According to r2SCAN+rVV10, C2H5FeN2O2S (P21/c) has a ΔEf of -0.22 eV per atom. At the DFT (r2SCAN) level, L12 Mn3Pt (+1.2% strain applied along the [110] axis) shows a ρ of 9.845 g cm⁻³, an average nearest-neighbor distance of 2.754 Å, a shortest center-to-vertex distance in the Mn coordination polyhedron of 2.754 Å, a longest Mn–neighbour distance in the first coordination sphere of 2.856 Å and a ⟨ε⊥⟩ of -0.672 %. At the DFT (PBEsol) level, CaBi2SO3 (Cm, No. 8) shows a ΔEf of -1.51 eV per atom. At the r2SCAN+rVV10 level, Pt (111) grown on InGaN2 (010) [wurtzite (10-10)] (remark: this method failed a lab check: work of separation) shows an interface separation energy of 2.74 J/m2.